Calculations on B1 Bi1 Mn1 Y2 in P4/mmm, No. 123 with r2SCAN+rVV10 yield a magnetic moment of 0.38 μB/formula unit.
With r²SCAN, we obtain for diiron arsenide in P4/nmm, No. 129 (remark: other calculations of this phase find no net moment) a magnetic moment of 4.95 μB/formula unit.
With GGA-PBEsol, we obtain for Co1 Cu1 Ni1 in P3m1, No. 156 (remark: other calculations of this phase find no net moment) a magnetic moment of 2.22 μB/formula unit.
With r²SCAN, we obtain for Cr1 Hf2 Mn3 in R$\bar{3}$m, No. 166 (remark: doubtful) a magnetic moment of 3.50 μB/formula unit.
With r²SCAN, we obtain for Mo3 Sc2 Sn4 in Immm, No. 71 a magnetic moment of 0.19 μB/formula unit.
With vdW-DF-cx, we obtain for Fe1 Mn1 Te2 in P$\bar{4}$m2, No. 115 (remark: other calculations of this phase find no net moment) a magnetic moment of 3.74 μB/formula unit.
Calculations on Ir1 Si1 Y1 in Pnma, No. 62 with r²SCAN yield a magnetic moment of 0.00 μB/formula unit.
With r²SCAN, we obtain for SrRe2O8 in P-3m1 a magnetic moment of 0.00 μB/formula unit.
Calculations on As3 Cu4 Sr1 in P4/mmm, No. 123 with r²SCAN yield a magnetic moment of 0.00 μB/formula unit.
With r2SCAN+U, we obtain for Rb2NaMnF6 in I4/mmm (remark: the magnetic order is undecided) a magnetic moment of 4.0 μB/formula unit.
With r²SCAN, we obtain for Ca1 Co2 Fe3 in P6/mmm, No. 191 a magnetic moment of 11.5 μB/formula unit.
With r²SCAN, we obtain for B1 Mg1 Sc1 in P6$_3$/mmc, No. 194 a magnetic moment of 0.4 μB/formula unit.
Calculations on Al1 Be4 P1 S4 in I$\bar{4}$, No. 82 with r²SCAN yield a magnetic moment of 0.00 μB/formula unit.
Calculations on Ca1 Fe3 O12 Ti4 in Im$\bar{3}$, No. 204 with r2SCAN+U (remark: the magnetic order is undecided) yield a magnetic moment of 12.0 μB/formula unit.
With r²SCAN, we obtain for La2Au17 in R-3m a magnetic moment of 0.00 μB/formula unit.
With r2SCAN+rVV10, we obtain for Ga2GeSb in I-42d a magnetic moment of 0.00 μB/formula unit.
With r2SCAN+rVV10, we obtain for Ag1 Au1 Cl6 Cs2 in P2$_1$, No. 4 a magnetic moment of 0.00 μB/formula unit.
With DFT-LDA, we obtain for AlB2-type chromium diboride (remark: in its own antiferromagnetic order) a magnetic moment of 0.00 μB/formula unit.
Calculations on Ag1 I12 K5 Pb3 in P1, No. 1 with HSEsol yield a magnetic moment of 0.00 μB/formula unit.
Calculations on CoPt4Ni in P4/mmm with r2SCAN+rVV10 yield a magnetic moment of 4.59 μB/formula unit.
With revPBE, we obtain for CrTiCN in R3m (remark: another spin order may be lower) a magnetic moment of 2.22 μB/formula unit.
Calculations on Sb1 V1 Zr1 in P4/nmm, No. 129 with r²SCAN yield a magnetic moment of 0.00 μB/formula unit.
Calculations on Cd3 O5 Sr2 in R3m, No. 160 with HSE yield a magnetic moment of 0.00 μB/formula unit.
With r²SCAN, we obtain for Au1 Cs2 Si1 in I$\bar{4}$2m, No. 121 a magnetic moment of 0.00 μB/formula unit.